Calculated properties

## CaAg3Rh4O12 (Im-3)
DFT-r2SCAN results
energy above hull: 24 meV/atom
cohesive energy: 4.27 eV/atom
states at Fermi level: 0.29 per eV per atom
unenhanced Sommerfeld coefficient: 13.6 mJ/(mol K²)
density: 7.40 g/cm³